| Compound | Symmetry | Method | Result |
|---|---|---|---|
| cubic BaSrZrSnO6 | F-43m | GGA-PBEsol | cell volume V 559.0 Å³; number of formula units Z 4 |
| tetragonal MgZr2In | P4/mmm | PET-OMat-S (machine-learned potential) | cell volume V 87.69 Å³; number of formula units Z 1 |
| Zr4TiZn | P4/mmm | r²SCAN | cell volume V 125.6 Å³; number of atoms in the cell 6 |
| monoclinic mercurous sulphate (Hg2SO4) | P2/c | PBE0 | cell volume V (Z = 2) 247.1 Å³ |
| rhombohedral La6RhCo | R-3 | GGA-PBEsol | cell volume V (hexagonal axes) 766.4 Å³; number of formula units Z 3 |
| orthorhombic Ti2NbSb | Ama2 | GGA-PBEsol | cell volume V 277.9 Å³; number of atoms in the cell 16 |
| tetragonal CuCd2AlTe4 | I-42m | r2SCAN+rVV10 | cell volume V (Z = 2) 489.6 Å³; volume per atom 30.60 Å³ |
| SnSi4C5 | I-4m2 | PBEsol+D3 | cell volume V 228.1 Å³; number of atoms in the cell 20 |
| LiCa4B3N6 | Im-3m | r²SCAN | cell volume V (Z = 2) 355.6 Å³ |
| stannite Ag2CdGeSe4 | - | PET-OMAD-S (machine-learned potential) | cell volume V (16 atoms) 411.0 Å³ |
| monoclinic Pt3CdAg | P2/m | optB88-vdW | cell volume V (10 atoms) 167.2 Å³ |
| tetragonal SrCo9Ge4 | I4/mcm | GGA-PBE | cell volume V 745.9 Å³; number of atoms in the cell 56 |
| AgTe | Pnma | r²SCAN | cell volume V 857.9 Å³; number of atoms in the cell 32; volume per atom 26.81 Å³ |
| monoclinic Ca4CuAu3Ga2 | Cm | r²SCAN | cell volume V (Z = 2) 447.3 Å³ |
| orthorhombic NaTa12Nb4W5TeSe | Amm2 | r²SCAN | cell volume V (48 atoms) 871.2 Å³; volume per atom 18.15 Å³ |
| trigonal IrSiTe3 | P-31m | r2SCAN+rVV10 | cell volume V (Z = 2) 275.9 Å³ |
| Na3H2F | Immm | PET-MAD-S 1.6 (machine-learned potential) | cell volume V 155.3 Å³; number of atoms in the cell 12 |
| tetragonal BaSrIn2Al2 | P4mm | HSE12 | cell volume V 180.3 Å³; number of formula units Z 1 |
| tetragonal CsHf2Ir8Sb2 | P4/mmm | r²SCAN | cell volume V (13 atoms) 261.7 Å³ |
| orthorhombic InAlAsSb | Pmm2 | GGA-PBEsol | cell volume V 113.3 Å³; number of atoms in the cell 4 |
| Ti2VC2 | C2/m | r²SCAN | cell volume V 230.8 Å³; number of formula units Z 4 |
| monoclinic ScVO(PO4) | C2/c | r2SCAN+U | cell volume V (Z = 4) 381.4 Å³ |
| Mg2AuGaSe4 | I-42m | r2SCAN+rVV10 | cell volume V 400.2 Å³; number of atoms in the cell 16; volume per atom 25.01 Å³ |
| tiemannite (mercuric selenide) | - | r²SCAN | cell volume V 236.5 Å³; number of atoms in the cell 8 |